DFT results

* Tl3ScSi2Te6 [P-31c]: r2SCAN+rVV10 calculated band gap 1.03 eV
* V2Fe2Co2GeSi [No. 115]: r2SCAN calculated band gap 0.00 eV
* ScGa2Zr3N6 [No. 12]: HSE06 calculated band gap 0.00 eV
* Y7GeS5 [No. 63]: HSE06 calculated band gap 0.00 eV